First-principles data

At the r2SCAN level, tetragonal MoCoZn (I4mm, No. 107) shows an atomic volume of 13.2 A^3/atom.
According to r2SCAN+rVV10, a-Ge₀.₁₆Se₀.₇S₀.₁₄ (remark: a learned potential made the glass) has a density of 3.908 g/cc, a Young's modulus E of 12.647 GPa, an average number of nearest neighbors per atom of 2.327, a mean nearest-neighbour bond distance of 2.338 angstrom and a formation energy of -0.063 eV/atom.
According to r2SCAN, monoclinic Y₄Ni₂Zn₃ (P2/m, No. 10) has a worst-axis ρ0λ of 24.5 ×10⁻¹⁶ Ω m².
According to r2SCAN, tetragonal SrIrAgGe (P4/nmm, No. 129) has a computed band-gap energy (incl. SOC) of 0.00 eV.
At the HSE06 level, the monoclinic Gd₂Si₂O₇(010) surface (P2₁/c, No. 14) (outermost layer O (out of GdO), subsurface half a layer of O, half a layer of O, Si, O, Gd (out of GdO) and GdSiO, from the bulk band edges) shows a surface ionization potential (IP) of 8.70 eV.
At the r2SCAN+rVV10 level, rhombohedral Na₃Pu₃SbSe₈ (R3̄m, No. 166) shows a formation energy per atom of -1.45 eV/atom.
At the r2SCAN level, orthorhombic IrPd₅ (Cmmm, No. 65) shows a formation energy per atom of 0.10 eV/atom.
At the r2SCAN level, Y4CN (Imma) shows a relative increase in electrical resistivity with temperature at room temperature of 0.40 % per K, a specific electrical resistance at 77 K of 6.4 μΩ·cm, an electrical resistivity ρ at room temperature of a 8 nm wire oriented along the most favourable of the three axes of 76 μΩ·cm, a current-weighted electron mean free path at room temperature of 4.5 nm, a Drude lifetime τD at room temperature of 14 fs and an electronic contribution to the thermal conductivity at room temperature (Wiedemann–Franz law) of 14 W/m·K.
At the PBEsol level, monoclinic Ca₂LaYGa₄Si₄ (C2/m, No. 12) shows a lowest zone-centre optic mode frequency (negative when imaginary) of 59.47 cm^-1.
According to HSE06, Zr2Ge (P4/nmm) has a bulk elastic modulus of 121 GPa.
According to HSE06+BSE, rhombohedral CsICl₆ (R3̄, No. 148) (biaxial ε∥ = -1.5%, (0001) plane) has an electron–hole binding energy of the lowest direct excitonic state of 1.535 eV, a lowest dipole-allowed exciton energy of 2.312 eV and an absorption edge at α = 10 μm⁻¹ of 2.216 eV.
At the r2SCAN with HSE06's shift level, a-Ge₀.₃Se₀.₅₃S₀.₁₇ (remark: a learned potential made the glass; this method failed a lab check: Tauc gap, between like materials) shows a computed E_Tauc of 1.735 eV.
At the r2SCAN shifted to the HSE06 gap level, monoclinic AgV₂O₆ (C2/c, No. 15) shows a computed absorption threshold measured from the band-gap energy of 0.08 eV, an E_onset (direct absorption, α = 10/μm) of 1.90 eV, an α_dir(589 nm) of 17 per μm and an ideal solar conversion efficiency of a 0.5 micron thick PV cell without phonon-assisted absorption of 23.2 %.
According to r2SCAN, monoclinic Zr₂AlSn (P2₁/m, No. 11) has a zirconium 4d density of states at the Fermi energy per eV per zirconium atom of 0.79, an aluminum 3p density of states at the Fermi energy per eV per aluminum atom of 0.095, a tin 5s density of states at the Fermi energy per eV per tin atom of 0.004 and a tin 5p density of states at the Fermi energy per eV per tin atom of 0.075.
At the r2SCAN+rVV10 level, a-Hf₀.₅Mg₀.₅O₁.₅ (remark: a learned potential made the glass) shows a density of 6.984 g/cc, a Young's modulus E of 134.204 GPa, an average cation coordination number of 5.542, a mean nearest-neighbour bond distance of 2.067 angstrom and a formation energy of -3.385 eV/atom.
According to r2SCAN, rhombohedral Ti₂Pd₃Au₃ (R32, No. 155) has an atomic volume of 16.2 A^3/atom.
According to time-dependent r2SCAN, Y2Ni3Si5 (Ibam) has a main EELS peak energy (TDDFT) of 18.6 eV.
According to r2SCAN+rVV10, a-Ge₀.₂₂S₀.₇₈ (remark: a learned potential made the glass) has an ε∞ of 4.23 and a static relative permittivity of 5.33.
According to r2SCAN with HSE06 band edges, Mg vacancy in Mg3BN3 (P4/mmm) (site 2h at 0.5 0.5 0.26) (remark: further charges may be stable) has a trap level Et − Ev (-/2-) of 0.96 eV and a trap depth Ec − Et (-/2-) of 0.30 eV.
At the r2SCAN+rVV10 level, Tl3PuCl6 (P21/c) shows an abs(m_spin) on Pu (SOC) of 4.53 μB and a net μ_spin (SOC) of 4.85 μB per formula unit.
At the r2SCAN+rVV10 level, a-La₀.₅₅Al₀.₄Ta₀.₀₅O₁.₅₅ (remark: a learned potential made the glass) shows a density of 5.37 g/cc.
At the r2SCAN+rVV10 level, K3SiS3 (C2/m) shows an elastic constant C46 of -2.1 GPa.
According to r2SCAN+rVV10, cubic SbBr₄ (Fd3̄m, No. 227) has a plasma frequency for light polarized along a of 2.24 eV, a b-axis plasma frequency of 2.24 eV, an ωp (E ∥ c) of 2.24 eV and a max. eigenvalue of the ωp tensor of 2.24 eV.
According to r2SCAN, tetragonal Li₄Tl₃Pb (I4/mmm, No. 139) has a principal EFG component Vzz at the Li site of 0.03 ×10²¹ V/m², a principal EFG component Vzz at the Pb site of 10.2 ×10²¹ V/m² and a ηQ(Pb) of 0.00.
According to PBEsol, tetragonal BaPbAl₄S₈ (P422, No. 89) (biaxial ε∥ = +1.5%, (100) plane) has an E_strained − E_unstrained of 2.860 meV per atom and an average in-plane normal stress (+ tensile, − compressive) of 1.337 GPa.
According to r2SCAN, cubic Mg₂Zn₁₁ (Pm3̄, No. 200) has a plasma energy ħω_p of 4.14 eV, a square root of the mean-square Fermi velocity of 6.88 ×10⁵ m/s and a ρλ of 21.6 ×10⁻¹⁶ Ω m².
According to r2SCAN, trigonal TiTaC (P3m1, No. 156) has a total magnetic moment per atom of 0.17 μB/atom.
According to r2SCAN+rVV10, C4H14N12O2 (P21/c) has a N 2p orbital occupancy per atom of 3.6 and a DOS-weighted average of E − E_VBM over occupied N 2p states of -5.33 eV.
According to BLYP, rhombohedral NaZr₂PTe₂ (R3̄m, No. 166) has a D(E) averaged from about 0.2 eV below to about 0.2 eV above EF of 0.303 states/eV per atom.
At the r2SCAN level, hexagonal ScZrCS (P6₃mc, No. 186) shows a worst-axis ρ0λ of 127 ×10⁻¹⁶ Ω m².
According to r2SCAN, orthorhombic La₃Ir₂Pd₂Ge₄ (Immm, No. 71) has a ⟨ε2^inter⟩ (800–2500 nm) of 26.
According to r2SCAN shifted to the HSE06 gap, orthorhombic K₂NaNpO₅ (Immm, No. 71) has an E_onset (direct absorption, α = 1/μm) of 4.21 eV, a computed absorption threshold measured from the band-gap energy of 1.15 eV, an E_onset (direct absorption, α = 10/μm) of 4.26 eV, an α_dir(589 nm) of 0.00 per μm and an ideal solar conversion efficiency of a 0.5 micron thick PV cell without phonon-assisted absorption of 0.2 %.